Calculated properties

1. tetragonal PbHgZnTe3 (I4mm): r2SCAN meta-GGA unit cell volume 349.5 Å³, number of formula units Z 2
2. Mn2O3 (Cc): r2SCAN+U unit cell volume 207.2 Å³, number of formula units Z 4, volume per atom 10.36 Å³
3. trigonal ordered In0.75Ga0.25Se0.5S0.5 (P3m1): PBE+D3(BJ) volume of the conventional unit cell (8 atoms) 211.6 Å³
4. tetragonal CoPdPt2Ge2Si2 (I4mm): GGA-PBEsol unit cell volume 226.1 Å³, number of formula units Z 2
5. tetragonal La2BiAlO6 (P4/mmm): r2SCAN meta-GGA conventional cell volume (10 atoms) 140.9 Å³
6. orthorhombic silica (Ima2): GGA-PBEsol volume of the conventional unit cell (Z = 8) 434.4 Å³, volume per atom 18.10 Å³
7. Sc2Tc3Ni (P63/mmc): r2SCAN meta-GGA volume of the conventional unit cell 192.0 Å³, number of atoms in the cell 12
8. rhombohedral ordered Ga0.8In0.2P0.8As0.2 (R3m): PET-MAD-S 1.6 (machine-learned potential) volume of the unit cell (hexagonal axes, 30 atoms) 654.7 Å³
9. monoclinic Ti7WCu8P12 (Pm): r2SCAN meta-GGA conventional cell volume (Z = 1) 411.3 Å³
10. triclinic Pb6Y2HfSn2Te13 (P-1): r2SCAN+rVV10 cell volume (Z = 1) 827.0 Å³
11. monoclinic ScClI2 (C2/m): vdW-DF3-opt1 volume of the conventional unit cell (Z = 4) 548.5 Å³, volume per atom 34.28 Å³
12. orthorhombic PtPdSi2 (Pmc21): PET-OMat-S (machine-learned potential) unit cell volume 121.6 Å³, number of formula units Z 2